DFT results

Sr3Zn2Ga2 intermetallic [C2/m] by r2SCAN meta-GGA -> cell volume 405.7 Å³, number of atoms in the cell 14
TaNi6Al intermetallic [P4/mmm] by BEEF-vdW -> cell volume (8 atoms) 95.77 Å³, volume per atom 11.97 Å³